RbNdTe4 in No. 125
functional: r²SCAN+rVV10
volume of the unit cell: 435.4 Å³
number of atoms in the cell: 12

PtTiSF6 in No. 20
functional: r²SCAN+U+rVV10
conventional cell volume: 1938 Å³
number of formula units Z: 16
volume per atom: 13.46 Å³